First-principles data

* MgHg3Se3Te (space group P3m1): MACE-MPA-0 (machine-learned potential) elastic stiffness constant C44 12.79 GPa, Poisson's ratio (Voigt–Reuss–Hill average) 0.340, polycrystalline longitudinal sound velocity 2.963 km s⁻¹, transverse wave speed cT in a polycrystalline solid 1.460 km s⁻¹, elastic Debye temperature θD 154.5 K
* sulvanite-type NbCu3Te4: r2SCAN + spin-orbit coupling (remark: The undoped crystal's own electrons and holes change the coefficient by 10 μV/K or more up to 10¹⁸ per cm³ at 900 K, and the second set's often at heavier doping and lower temperature too. Those values hang on the gap, and on giving electrons and holes the same relaxation time. r2SCAN usually makes a gap too narrow. HSE06 gives these bands a gap of 1.41 eV) carrier concentration n = p in the undoped material at 600 K 7.4e+15 cm⁻³, carrier concentration n = p in the undoped material at 900 K 4.2e+17 cm⁻³
* Ag2BaSiSe2S2 (space group #5): DFT-HSE06 computed min. direct gap 1.84 eV, computed SOC-corrected band gap 1.60 eV
* InAg4Sr (space group #216), fixed SrPt4In cell: HISS+SOC computed E_gap 0.00 eV